r2SCAN+rVV10 gives ZnPbF6 (space group R-3, rhombohedral) a calculated density of 6.07 g/cc, an energy above the convex hull of competing phases of -22 meV per atom and a cohesive energy of 3.58 eV atom⁻¹.

r²SCAN predicts that the ZrC/c-BN(001) metal-semiconductor junction has an areal energy density of the interface of 4.40 J m-2.

r²SCAN predicts that AlV12As3 (space group Pmmm, orthorhombic) has an electron occupation of the 3d subshell per vanadium atom of 4.1, an occupied V 3d band centre relative to EF of -1.46 eV, an electron occupation of the 3p subshell per aluminum atom of 2.6, an occupied Al 3p band centre relative to EF of -2.44 eV, an electron occupation of the 4s subshell per arsenic atom of 1.5 and an occupied As 4s band centre relative to EF of -12.45 eV.

r2SCAN+rVV10 predicts that tetragonal NiSi3P4(100) on top of kesterite-type Cu2ZnSnS4(100) has a shortest nearest-neighbour distance across the interface of 2.20 Å.

r2SCAN+rVV10 gives C8H5LiO4 (space group P2_1/c, monoclinic) a hull distance of 156 meV per atom, a cohesive energy of 5.43 eV atom⁻¹ and a calculated density of 1.72 g/cc.

GGA-PBEsol predicts that ordered Ga0.2Al0.8As (space group R3m, rhombohedral) (remark: doubtful) has a mean electronic dielectric constant ε∞ of 10.28, an average κL at 300 K of 37.70 W/(m K), a lattice thermal conductivity perpendicular to the c axis at 300 K of 42.69 W/(m K), a c-axis lattice thermal conductivity at 300 K of 27.73 W/(m K), a Tr(κL)/3 at 300 K with zero isotopic mass variance of 37.92 W/(m K) and a direction-averaged n(0) of 3.206.

PET-OMat-S (machine-learned potential) predicts that Ir3Cr (space group Pm-3m, cubic) ((110) in-plane biaxial strain of +1.5%, no out-of-plane cell relaxation) (remark: without LO-TO splitting) has a top zone-centre optical mode of 168 cm^-1.

r²SCAN gives a random mixed crystal of Ca2Ga0.5Al1.5O5 (space group Ima2, orthorhombic) a mixing energy of 1.0 meV per atom, a symmetric Margules parameter W of 0.025 eV per shared site, a calculated density of 3.79 g/cc and a relative volume deviation from Vegard's law of -0.1 %.

r2SCAN+rVV10 predicts that PdPbBr6 (space group C2/c, monoclinic) has an electron band mass of 1.60 m0.

r²SCAN gives Al3PdCa2 (space group P6_3/mmc, hexagonal) an Im ε_inter at ħω = 3 eV of 9.4 and an Im ε_inter at ħω = 5 eV of 6.3.

r2SCAN with spin–orbit coupling predicts that p-type conduction in Hg3AsS4Cl (space group P6_3mc, hexagonal) has a Seebeck coefficient S at T = 300 K and doping concentration 1e+18 cm⁻³ of 668 μV K⁻¹, a Seebeck coefficient S at T = 300 K and doping concentration 1e+19 cm⁻³ of 469 μV K⁻¹ and a Seebeck coefficient S at T = 300 K and doping concentration 1e+20 cm⁻³ of 270 μV K⁻¹.

r²SCAN gives Pd2Rh5Fe (space group I4/mmm, tetragonal) an average Bader charge of Fe of 0.81 e, an average Bader charge of Rh of -0.13 e and an average Bader charge of Pd of -0.08 e.